Calculated properties

formula  symmetry  case  theory  binding energy of a single interstitial S atom [eV]  V(host + one S atom) − V(host) [Å^3]  change in total magnetic moment of the cell on adding one S atom [μ_B]
V8C7  P4332  S_i  DFT (r2SCAN)  -1.51  10.9  0.00